First-principles data

Fe₃CuSi₄ [R3] was studied in r2SCAN, where its volume of the unit cell (hexagonal axes, 24 atoms) equals 265.7 Å³.
Within PET-OMAD-S (machine-learned potential), ordered Cs₀.₅Rb₀.₅CdSb [P4mm] is found to have a volume of the unit cell (6 atoms) of 205.6 Å³.
Mn2As2O7 [C2/m] was studied in r2SCAN, where its volume of the unit cell (22 atoms) equals 277.4 Å³.
ordered Ba₀.₅Sr₀.₅ZrO₃ [Pmm2] was studied in PBEsol (remark: doubtful: the cell's symmetry or starting geometry may have kept it from a lower structure), where its volume of the unit cell (10 atoms) equals 143.3 Å³ and its volume per atom equals 14.33 Å³.